According to DFT (r2SCAN), Ni5AlP2 (Immm) has a ⟨V_Bader⟩(Ni) of 11.9 Å³, a ⟨V_Bader⟩(Al) of 7.3 Å³ and a ⟨V_Bader⟩(P) of 13.6 Å³.

At the DFT (r2SCAN) level, the (102) surface plane of ZnIn2GeN4 (I-42m) shows a γ_surf of 1.66 J/m².

According to r2SCAN with spin–orbit coupling, Ag3O (P-31m) (remark: The undoped crystal's own electrons and holes change the coefficient by 10 μV/K or more up to 10²¹ per cm³ at 300 K, up to 10²¹ at 600 K and up to 10²¹ at 900 K, and the second set's often at heavier doping and lower temperature too. Those values, of which some even have their sign reversed, hang on the overlap, and on giving electrons and holes the same relaxation time. r2SCAN can close a real gap. HSE06 gives these bands no gap) has an intrinsic a-axis thermopower at room temperature of 4 μV K⁻¹, an intrinsic a-axis thermopower at 600 K of 4 μV K⁻¹, an intrinsic a-axis thermopower at 900 K of 2 μV K⁻¹, an intrinsic Scc(300 K) of -19 μV K⁻¹, an intrinsic Scc(600 K) of -35 μV K⁻¹ and an intrinsic Scc(900 K) of -45 μV K⁻¹.

According to HSE06+D3(BJ), ZrSn2S3Se3 (P3m1) (+1% biaxial strain in the (0001) plane) has a softest optical mode frequency at q = 0 (negative if unstable) of 25.04 1/cm.

At the hybrid DFT (HSE06) level, NaHg2GaS4 (P1) (remark: doubtful: it includes the strain energy of another functional's geometry) shows an energy relative to the I-42m ordering of 26.03 meV atom⁻¹.

According to r2SCAN with spin–orbit coupling, C12H18N4NiO3 (P-1) has a magnitude of the valence-band spin splitting of 0.00 meV, a valence-band spin-splitting strength αv of 0.00 eV Å, a conduction-band spin splitting of 0.00 meV and a SOC-induced spin-splitting parameter α (conduction band) of 0.00 eV Å.

At the r2SCAN with HSE06 band edges level, a magnesium dopant on an yttrium site in YSc2N3 (P-3m1) (in the growth regime where the defect forms most readily) shows a defect formation energy at the valence band maximum (q = 0) of 1.19 eV and a defect formation energy at the valence band maximum (q = -1) of 1.19 eV.

At the DFT (r2SCAN) level, CsRh(SO4)2 (P-3) shows a conduction-band effective mass of 26.00 m_e.

At the hybrid DFT (HSE06) level, Rb2Pu2ZrSe6 (C2/m) shows a calculated band-gap energy of 1.43 eV.

According to r2SCAN+rVV10, Y7RuI12 (R-3) has an enthalpy of formation of -1.41 eV/atom.

At the DFT (r2SCAN) level, PtIn (C2/m) (temperature: 300 K) shows a 3rd-order/2nd-order force ratio in percent for thermal displacements with classical statistics of 22, a four-phonon percentage of the total scattering rate of heat-carrying phonons of 9 and a coherences' conductivity κC as a percentage of total lattice thermal conductivity of 13.

At the r2SCAN+rVV10 level, CsYAuTe3 (Cmcm) shows an average QTAIM charge of Cs of 0.77 e, an average QTAIM charge of Y of 1.83 e, an average QTAIM charge of Au of -0.40 e and an average QTAIM charge of Te of -0.74 e.